At the PBE level, RhLaBa [P-3m1] shows a cell volume (6 atoms) of 242.0 Å³. At the PET-OMat-S (machine-learned potential) level, La$_4$MgCaSe$_5$S [Pm] shows a unit cell volume of 318.0 Å³ and a number of formula units Z of 1. According to PET-OMAD-S (machine-learned potential), Nb$_3$CN$_2$ [I4/mmm] has a unit cell volume of 129.0 Å³, a number of formula units Z of 2 and a volume per atom of 10.75 Å³. At the HSE06+D3 level, Sc$_2$H$_2$FBr$_3$ [P3m1] shows a cell volume of 138.5 Å³, a number of atoms in the cell of 8 and a volume per atom of 17.31 Å³. According to r2SCAN, Fe$_4$ZrSc$_2$Si$_4$ [Immm] has a unit cell volume (22 atoms) of 325.2 Å³. At the rVV10 level, WNb$_2$S$_6$ [C2/m] shows a unit cell volume of 358.0 Å³, a number of atoms in the cell of 18 and a volume per atom of 19.89 Å³. At the LDA level, Pb$_2$Sn$_2$S$_2$TeSe [Pm] shows a unit-cell volume of 213.4 Å³ and a number of formula units Z of 1. According to PET-OMat-S (machine-learned potential), Tl$_2$Eu [P6$_3$/mmc] has a unit cell volume of 186.3 Å³, a number of formula units Z of 2 and a volume per atom of 31.06 Å³. At the PBEsol level, Cd$_2$Zn$_2$SeTe$_3$ [Amm2] shows a cell volume of 470.7 Å³, a number of formula units Z of 2 and a volume per atom of 29.42 Å³. At the r2SCAN level, PbTiTeO6 [P-6c2] shows a unit cell volume (Z = 2) of 254.1 Å³. At the PBEsol level, PbZnCu$_2$Se$_4$ [I-42m] shows a conventional cell volume of 375.1 Å³ and a number of formula units Z of 2. At the PBE+SOC level, Li2O [Pn-3m] shows a cell volume of 75.11 Å³ and a number of atoms in the cell of 6. At the r2SCAN level, MoSi$_{12}$As$_6$ [R-3] shows a volume of the unit cell (hexagonal axes) of 1252 Å³, a number of atoms in the cell of 57 and a volume per atom of 21.97 Å³. At the PBEsol level, WMo2 [P-3m1] shows a cell volume V of 46.31 Å³ and a number of formula units Z of 1. At the SevenNet-0 (machine-learned potential) level, tin dioxide [P6$_2$22] shows a volume of the conventional unit cell of 210.5 Å³ and a number of formula units Z of 3. At the HSE06 level, Tl$_3$Rb$_2$KI$_6$ [C2/m] shows a volume of the conventional unit cell (24 atoms) of 1138 Å³. According to PBE, Pt [Fm-3m] has a cell volume (4 atoms) of 62.44 Å³. According to r2SCAN, HfZr$_3$CN$_3$ [Amm2] has a conventional cell volume (Z = 2) of 195.1 Å³. At the PBE level, silicon-XII shows a volume of the conventional unit cell (hexagonal axes) of 436.9 Å³ and a number of atoms in the cell of 24. At the SevenNet-l3i5 (machine-learned potential) level, W8SiC3 [R-3m] shows a volume of the unit cell (hexagonal axes) of 486.0 Å³ and a number of formula units Z of 3. At the r2SCAN level, GaCo$_3$Nb$_2$ [P6$_3$/mmc] shows a cell volume V (Z = 2) of 164.6 Å³. According to r2SCAN, WGa$_2$CaTe$_6$ [P1] has a volume of the unit cell of 1308 Å³ and a number of atoms in the cell of 40. According to r2SCAN+rVV10, r-boron monosulfide has a unit-cell volume (hexagonal axes, Z = 6) of 164.0 Å³. At the HSE06 level, Ta$_2$Na$_2$Se$_3$S [P3m1] shows a cell volume V of 154.8 Å³, a number of atoms in the cell of 8 and a volume per atom of 19.35 Å³.